Calculated properties

ordered Al0.75Ga0.25O in C2, #5, (001) in-plane biaxial strain of -2% by PBEsol (remark: doubtful) -> me* 0.84 mₑ
Eu2NbVO6 in P21/c, #14 by r2SCAN+U -> me* 11.00 mₑ
TiZrS3Se in Cm by optPBE-vdW (remark: doubtful: the gap is so narrow that the bands may be inverted) -> me* 0.67 mₑ
Zr2TiSe6 in C2/m by r2SCAN+rVV10 -> me* 0.68 mₑ
LaInS2 in R-3m, #166 by PBEsol -> me* 1.28 mₑ
CrSiS3 in R-3, #148 by r2SCAN+rVV10 -> me* 1.50 mₑ
Ba3InCl3F6 in P63/m, #176 by r2SCAN -> me* 0.84 mₑ
lutetium niobate in Cmc21, #36 by r2SCAN+rVV10 -> me* 1.48 mₑ
Mg2MnWO6 in P21/c by r2SCAN+U -> me* 2.00 mₑ
Cs4Mg2Cd2Sb3As in Fmm2, #42, P = 2 GPa by MS-B86bl -> me* 0.21 mₑ
Be2Pb2AsP3 in C2, #5 by HSE06 with spin-orbit coupling where it matters, over all directions -> me* 0.29 mₑ
Ca2MgCdO4 in Cmmm, #65 by SG4 -> me* 0.25 mₑ